Mg4Ag5Bi (P4/mmm, no. 123) was studied in GGA-PBEsol, where its conventional cell volume equals 189.1 Å³ and its number of atoms in the cell equals 10.
Within r2SCAN+rVV10, CoPtTe4 (P2/m, no. 10) is found to have a conventional cell volume (6 atoms) of 142.5 Å³.